Calculated properties

crystal & space group & system & functional & remark & result \\
\hline
intermetallic Ba₃Al & Pnma & - & r²SCAN & - & volume 51.3 Å^3/atom \\
CaNiCu & Imma & - & r²SCAN & - & ε2 at 3 eV excluding the intraband (Drude) term 8.2; ε2 at 5 eV excluding the intraband (Drude) term 4.4 \\
niobium(IV) pyrophosphate & Pca2₁ & - & r²SCAN & - & depth of the other spin channel's band edge below the valence band maximum 3.63 eV; fully spin-polarised energy range at the bottom of the conduction band 0.48 eV \\
Pb₃ZrTi₂O₉ (lead zirconium titanium oxide) & Cm & V_{Zr} defect, at the defect's most favorable μ limit & r2SCAN with HSE06 band edges & - & defect formation enthalpy with the Fermi energy at midgap -0.06 eV \\
triclinic nickel(II) metavanadate & - & - & r2SCAN+U shifted to the HSE06 gap & - & threshold energy for direct absorption of 1 per micrometer 3.39 eV; calculated E_onset − Eg 0.13 eV; threshold energy for direct absorption of 10 per micrometer 3.84 eV; absorption coefficient at 589 nm from direct transitions 0.00 per μm; photovoltaic efficiency limit of a 0.5 μm film from direct optical transitions 1.8 % \\
LiBeP (lithium beryllium phosphide) & R3̄m & - & HSE06 & - & calculated energy gap 1.74 eV \\
Cr (100) contact to ML MoTe₂ & - & - & r2SCAN+rVV10 & the sheet didn't stay whole & unrelaxed work of adhesion 1.903 J/m²; interlayer distance 2.361 Å; contact work function 4.138 eV; vacuum level with the sheet relative to that without it 0.156 eV \\
C₁₄H₁₁LiO₄ & P1̄ & V_{H} defect, on the 2i (0.03, 0.44, 0.92) site & r2SCAN+rVV10 with HSE06 band edges & - & trap level Et − Ev (0/+) 0.08 eV; donor ionization energy (0/+) 4.36 eV; acceptor ionization energy (−/0) 4.23 eV; trap depth Ec − Et (−/0) 0.21 eV \\
La₂Zn₂O₅ (lanthanum zinc oxide) & Pnma & V_{O} defect, on the 8d position, fractional coordinates 0.21, 0.52, 0.29 & DD-RSH-CAM & further charges may be stable & trap level Et − Ev (+/2+) 2.97 eV; trap depth Ec − Et (+/2+) 1.75 eV; trap level Et − Ev (0/+) 3.23 eV; donor ionization energy (0/+) 1.49 eV \\
film of YCuO₂ (101̄0) (P6₃/mmc) on Li₂PdO₂ (001) (Immm) & - & - & r2SCAN+rVV10 & - & work of separation 0.708 J/m²; shortest nearest-neighbor distance across the interface 1.90 Å; interface dipole 1.16 eV \\
InBi₃S₂Te₄ & R3m & - & r²SCAN & doubtful: it includes the strain energy of another functional's geometry & formation energy from the elements -0.34 eV atom⁻¹ \\
LiBiO₂ (lithium bismuth oxide) & P2₁/m & - & EV93 & - & average electron effective mass 0.75 m_0 \\